At the G₀W₀@r²SCAN, with spin-orbit coupling where it matters, averaged at 300 K, over all directions level, Ag2HgGeTe2S2 (C2) shows an average hole effective mass (G0W0) of 0.53 m0.